Ca2Zn2SiGa in P-6m2 by PET-OMAD-S (machine-learned potential) → conventional cell volume 123.7 Å³, number of atoms in the cell 6
Hg2GeSe4 in C2 by optB88-vdW → conventional cell volume 393.6 Å³, number of formula units Z 2
W3Mo in Fm-3m by DFT (r2SCAN) → conventional cell volume (16 atoms) 253.4 Å³, volume per atom 15.84 Å³
YAuGe in P63mc by r2SCAN+D3(BJ)-ATM+SOC → conventional cell volume (Z = 2) 123.6 Å³
Li2CaF4 in Cmcm by DFT (r2SCAN) → conventional cell volume 286.4 Å³, number of formula units Z 4
Pb3BiV3O12 in Cc by vdW-DF2 → conventional cell volume (76 atoms) 1368 Å³
titania-II by DFT (r2SCAN) → conventional cell volume (12 atoms) 123.2 Å³
W2Mo4C5Si in P3m1 by DFT (PBEsol) → conventional cell volume (Z = 1) 130.8 Å³, volume per atom 10.90 Å³
monoclinic CaGe2O5 by hybrid DFT (HSE06) → conventional cell volume (32 atoms) 366.1 Å³
GeInGaSe4 in I-4m2 by PET-OMat-S (machine-learned potential) → conventional cell volume (Z = 2) 339.1 Å³, volume per atom 24.22 Å³
anti-K2NiF4-type Sr4Sb2O by r2SCAN+rVV10 → conventional cell volume 422.9 Å³, number of formula units Z 2
CoCuAu4Sn8 in P-1 by DFT (PBEsol) → conventional cell volume 301.8 Å³, number of formula units Z 1
HgBi2 in P-3m1 by mBEEF → conventional cell volume 97.21 Å³, number of atoms in the cell 3, volume per atom 32.40 Å³
Y3InAs2Te2 in R3m by DFT (r2SCAN) → conventional cell volume (hexagonal axes, Z = 3) 703.0 Å³
KBi2 in Fd-3m by DFT (r2SCAN) → conventional cell volume (Z = 8) 863.8 Å³
LaYBiSc3O9 in Cm by SevenNet-0+D3(BJ) (machine-learned potential) → conventional cell volume (30 atoms) 395.7 Å³
Pb3Cd2S3Te2 in R3m by PET-OMAD-S (machine-learned potential) → conventional cell volume (hexagonal axes) 780.5 Å³, number of atoms in the cell 30
Fe3Ni2 in I4/mmm by PET-OMat-S (machine-learned potential) → conventional cell volume (10 atoms) 113.1 Å³
HfZr3Ti2Ni2 in I4mm by PET-OMat-S (machine-learned potential) → conventional cell volume 289.0 Å³, number of atoms in the cell 16
KSn2I4Cl in Cmcm by DFT (r2SCAN) → conventional cell volume (Z = 4) 1443 Å³
MgSiO3 in R3c by RPBE → conventional cell volume (hexagonal axes, 30 atoms) 267.5 Å³
1T-VSe2 in P-3m1 by rev-vdW-DF2 → conventional cell volume 59.22 Å³, number of formula units Z 1
CaBe2Si2O7 in Pmn21 by DFT (r2SCAN) → conventional cell volume 251.8 Å³, number of formula units Z 2, volume per atom 10.49 Å³
HfZr3N4 in Cmmm by DFT (r2SCAN) → conventional cell volume (16 atoms) 190.9 Å³, volume per atom 11.93 Å³